Computed values

When O-site N (N_O) in kermesite (Sb2OS2) (space group P-1) (2i site at (0.07, 0.91, 0.07), under the growth conditions most favorable for the defect) is calculated with r²SCAN+rVV10 with HSE06 band edges, the formation energy in the +2 charge state with the Fermi level at the valence band maximum is 2.20 eV, the formation energy in the 0 charge state with the Fermi level at the valence band maximum is 2.94 eV and the formation energy in the -1 charge state with the Fermi level at the valence band maximum is 3.46 eV.
We ran r²SCAN+D4 on ZnGaInO4 (space group R3m) (uniaxial [0001] strain of -2%) and found that its energy difference ΔE with respect to the unstrained lattice is 2.804 meV atom⁻¹ and its σ (uniaxial, tension positive) is -3.831 GPa.